tetragonal CoAl3 in P42/mnm, neutral Al vacancy defect (2-fold site), calculated in a cell of 32 atoms by LDA → density of states N(E) averaged over approximately EF ± 0.4 eV 0.342 states/eV per atom
rhombohedral phosphorus by r2SCAN → ħω_max 55 meV
I41/amd ScVO4(101) on F-43m GaP(110) by r2SCAN+rVV10 → ideal work of separation 0.66 J/m^2, shortest nearest-neighbor distance across the interface 2.01 angstrom, interface dipole -0.95 eV
YZr in Pbcm by r2SCAN → bulk modulus −V(∂P/∂V) 51.4 GPa